Simulation summary

We ran r²SCAN+rVV10 on ordered AgIn0.5Ga0.5TeSe (No. 5) and found that its nearest-neighbour bond length d(Ga–Se) is 2.43 angstrom, its nearest-neighbour bond length d(Ga–Te) is 2.61 angstrom, its nearest-neighbour bond length d(In–Se) is 2.62 angstrom and its nearest-neighbour bond length d(Ag–Se) is 2.64 angstrom.

When ScPrSi (No. 139) is calculated with DFT (r2SCAN), the nearest-neighbour bond length d(Sc–Si) is 2.89 angstrom and the nearest-neighbour bond length d(Pr–Si) is 3.19 angstrom.